Calculated properties

Calculations on Ba2IrNSe (space group P4/mmm, #123) with r²SCAN+rVV10 yield a fraction of daylight transmitted by a 10-nm-thick film of 67 %, an energy width ΔE of the hyperbolic window of 2.10 eV and an average imaginary part of the interband relative permittivity (800–2500 nm) of 0.74.
With DFT-r2SCAN, we obtain for Nd2CuO4-type La2PdO4 a fraction of daylight transmitted by a 10-nm-thick film of 88 %, an energy width ΔE of the hyperbolic window of 0.59 eV and an average imaginary part of the interband relative permittivity (800–2500 nm) of 0.56.
With r²SCAN+rVV10, we obtain for K(NH3)2S (space group C2/c, #15) a fraction of daylight transmitted by a 10-nm-thick film of 99 %, an energy width ΔE of the hyperbolic window of 1.95 eV and an average imaginary part of the interband relative permittivity (800–2500 nm) of 0.00.
Calculations on Sc5O6 (space group C2/m, #12) with DFT-r2SCAN yield a fraction of daylight transmitted by a 10-nm-thick film of 81 %, an energy width ΔE of the hyperbolic window of 0.00 eV and an average imaginary part of the interband relative permittivity (800–2500 nm) of 8.5.
With DFT-r2SCAN, we obtain for YPdZn2 (space group Cmcm, #63) a fraction of daylight transmitted by a 10-nm-thick film of 31 %, an energy width ΔE of the hyperbolic window of 0.00 eV and an average imaginary part of the interband relative permittivity (800–2500 nm) of 40.
Calculations on Y4ScS5 (space group I4/mmm, #139) with DFT-r2SCAN yield a fraction of daylight transmitted by a 10-nm-thick film of 77 %, an energy width ΔE of the hyperbolic window of 0.00 eV and an average imaginary part of the interband relative permittivity (800–2500 nm) of 3.1.
Calculations on Hf3Zr2TaN6 (space group C2/m, #12) with DFT-r2SCAN yield a fraction of daylight transmitted by a 10-nm-thick film of 47 %, an energy width ΔE of the hyperbolic window of 0.00 eV and an average imaginary part of the interband relative permittivity (800–2500 nm) of 43.
With DFT-r2SCAN, we obtain for Y4Sc3S8 (space group C2/m, #12) a fraction of daylight transmitted by a 10-nm-thick film of 88 %, an energy width ΔE of the hyperbolic window of 0.00 eV and an average imaginary part of the interband relative permittivity (800–2500 nm) of 5.1.